Computed values

PBEsol predicts that zinc-blende NbN has a unit cell volume (8 atoms) of 104.6 Å³ and a volume per atom of 13.07 Å³.
PBEsol gives orthorhombic MnRbKF5 (space group Pmmm) a unit cell volume of 142.5 Å³ and a number of formula units Z of 1.
r²SCAN gives Ir2Ga3 (space group P-3m1) a unit cell volume (Z = 1) of 78.65 Å³.
MACE-MPA-0+D3(BJ) (machine-learned potential) predicts that rhombohedral CdSiO3 (space group R32) has a unit cell volume (hexagonal axes) of 308.6 Å³ and a number of formula units Z of 6.
PBEsol predicts that bcc Fe (space group Im-3m) has a unit cell volume of 21.63 Å³, a number of atoms in the cell of 2 and a volume per atom of 10.81 Å³.
r²SCAN predicts that Al2Se3 (space group R-3) has a unit cell volume (hexagonal axes, 30 atoms) of 627.8 Å³ and a volume per atom of 20.93 Å³.
MACE-MPA-0 (machine-learned potential) gives hexagonal ZnCaSi (space group P-6m2) a unit cell volume (3 atoms) of 64.62 Å³.
PBEsol predicts that trigonal ZnBeSe2 (space group P3m1) has a unit cell volume of 78.56 Å³ and a number of atoms in the cell of 4.
r²SCAN+rVV10 predicts that tetragonal ZrBaSeS2 (space group P4/mbm) has a unit cell volume (Z = 2) of 257.7 Å³.
r²SCAN predicts that orthorhombic Pt3Ni2V4 (space group Immm) has a unit cell volume (Z = 2) of 239.8 Å³ and a volume per atom of 13.32 Å³.
r²SCAN gives cubic VAg3Te4 (space group P-43m) a unit cell volume (Z = 1) of 263.2 Å³ and a volume per atom of 32.90 Å³.
r²SCAN gives trigonal CsNO2 (space group P3_121) a unit cell volume of 246.7 Å³ and a number of atoms in the cell of 12.
r²SCAN gives CaAsP2 (space group P-1) a unit cell volume of 170.3 Å³ and a number of formula units Z of 2.
PBEsol predicts that trigonal Cu2GeSTe2 (space group P3m1) has a unit cell volume of 115.3 Å³ and a number of formula units Z of 1.
PBEsol predicts that orthorhombic Mg6Ba2Si2Ge (space group Imm2) has a unit cell volume of 1115 Å³ and a number of formula units Z of 4.
r²SCAN gives cubic BiCdLi (space group F-43m) a unit cell volume (Z = 4) of 322.1 Å³.